{"compound": "WCo2Pt", "space_group": "I-4m2", "method": "DFT (r2SCAN)", "field gradient Vzz (W) [×10²¹ V/m²]": 3.31, "field gradient's asymmetry (W)": 0.00}
{"compound": "tetragonal Ca₄SbPO", "space_group": "I4mm", "method": "r²SCAN shifted to the HSE06 gap", "calculated onset above band gap [eV]": 0.18, "onset of direct absorption at 10 per μm [eV]": 2.76, "direct absorption at 589 nm [per μm]": 3.4, "efficiency of an ideal solar cell 0.5 μm thick by direct absorption [%]": 19.2}
{"compound": "hexagonal V₃C₂As", "space_group": "P6₃/mmc", "method": "DFT (r2SCAN)", "nearest neighbours (V–C) [Å]": 2.02, "nearest neighbours (V–As) [Å]": 2.55}
{"compound": "cubic CuBeCr₄Se₈", "space_group": "F4̄3m", "method": "r²SCAN + SOC", "spin magnetisation [T]": 0.48}
{"compound": "trigonal Rb₃LaAs₂O₆", "space_group": "P3̄m1", "method": "DFT (r2SCAN)", "bulk modulus [GPa]": 40}
{"compound": "As2Se3", "space_group": "C2/m", "system": "-1.5% uniaxial strain along [010], other dimensions held", "method": "rVV10", "lowest optical phonon at the zone centre (negative if imaginary) [cm⁻¹]": 46.29}
{"compound": "tetragonal La₂Ag₂O₂TeSe", "space_group": "P4mm", "system": "F-on-O substitution (F(O))", "method": "DD-RSH-CAM", "transition level above valence band (+1/0) [eV]": 2.35, "transition level below conduction band (+1/0) [eV]": 0.01, "transition level above valence band (0/-1) [eV]": 2.36, "transition level below conduction band (0/-1) [eV]": 0.01}
{"compound": "BaGeF6", "space_group": "R-3", "method": "DFT (r2SCAN)", "mean Bader charge (Ba) [e]": 1.79, "mean Bader charge (Ge) [e]": 2.80, "mean Bader charge (F) [e]": -0.77}
{"compound": "monoclinic CuAuF₅", "space_group": "C2/c", "method": "r²SCAN+U+rVV10", "field gradient Vzz (Cu) [×10²¹ V/m²]": -20.0, "field gradient's asymmetry (Cu)": 0.32, "quadrupole coupling size (Cu) [MHz]": 106, "highest NQR line (Cu) [MHz]": 54.0}
{"compound": "rhombohedral InGaZnO₄(112̄0)/loellingite FeAs₂(010) stack", "method": "r²SCAN+rVV10 with HSE06 band edges", "valence offset (film less substrate) [eV]": -1.68, "conduction offset (film less substrate) [eV]": -0.01}
{"compound": "NaFe(SO4)2", "space_group": "C2/m", "system": "at 300 K", "method": "r²SCAN+U", "median speed (heat carriers along the worst direction) [km/s]": 1.4}
{"compound": "Li2Ba2SbAs", "space_group": "P-6m2", "system": "C on As's site, in the growth that favours it most", "method": "r²SCAN+rVV10 with HSE06 band edges", "formation energy with Fermi level in mid gap [eV]": 2.99}
{"compound": "orthorhombic Pd₄Cu₃Te", "space_group": "Fmmm", "method": "DFT (r2SCAN)", "absorption of a small sphere in water (400 to 700 nm) [μm²/μm³]": 19, "absorption of a small sphere in water (700 to 1350 nm) [μm²/μm³]": 4.6}
{"compound": "orthorhombic GaAlNP", "space_group": "Pmc2₁", "system": "(110) facet, 6.1 Å film", "method": "hybrid DFT (HSE06)", "calculated band gap [eV]": 3.28}
{"compound": "rhombohedral YMg₃Rh₈", "space_group": "R3m", "method": "DFT (r2SCAN)", "states at the Fermi level [per eV per atom]": 0.77}
{"compound": "tetragonal TbIr₄B₄", "space_group": "P4₂/n", "method": "DFT (r2SCAN)", "bulk modulus [GPa]": 251}
{"compound": "cementite (Fe3C)", "space_group": "Pnma", "system": "(110) surface", "method": "DFT (r2SCAN)", "work function [eV]": 4.48}
{"compound": "tetragonal BaPt₂S₃", "space_group": "P4₁2₁2", "system": "interstitial H atom (Hᵢ)", "method": "r²SCAN with HSE06 band edges", "transition level above valence band (+1/0) [eV]": 1.25, "transition level below conduction band (+1/0) [eV]": 0.82, "transition level above valence band (0/-1) [eV]": 1.33, "transition level below conduction band (0/-1) [eV]": 0.74}
{"compound": "trigonal BaCa₂MgSi₂O₈", "space_group": "P3̄", "system": "inner-shell 3d5/2 electrons of Ba atoms", "method": "hybrid DFT (HSE06)", "binding energy from the valence band top [eV]": 772.90}
{"compound": "triclinic Cu₃(TeO₃)Cl₃", "space_group": "P1̄", "method": "DFT (r2SCAN)", "elastic constant (C45) [GPa]": 6.0, "elastic constant (C46) [GPa]": 0.6, "elastic constant (C56) [GPa]": 2.2}
{"compound": "monoclinic ZnPSeS₂", "space_group": "C2/m", "system": "2D sheet, 2 layers", "method": "PET-OMAD-S+D3(BJ) (machine-learned potential)", "cleavage energy [J/m²]": 0.50}
{"compound": "tetragonal Ta₂MnFe₅B₂", "space_group": "P4/mbm", "method": "DFT (r2SCAN)", "quadrupole coupling size (B) [MHz]": 0.308, "highest NQR line (B) [MHz]": 0.155}
{"compound": "rhombohedral Sc₄SeS₂", "space_group": "R3̄m", "system": "Bi at infinite dilution", "method": "DFT (r2SCAN)", "remark": "it replaces Se", "heat of solution at saturation [eV]": 0.95, "change of volume [Å³ per solute atom]": 11.8}
{"compound": "MnP-type nickel germanide", "system": "(111) facet, no spin", "method": "r²SCAN+rVV10", "surface energy [J/m²]": 1.70}